VBa<sub>2</sub>S<sub>4</sub> (I4/mmm), (001) surface plane, thickness t = 15.6 Å by PBEsol+DMFT → electronic heat capacity coefficient γ 31.479 mJ/(mol K²)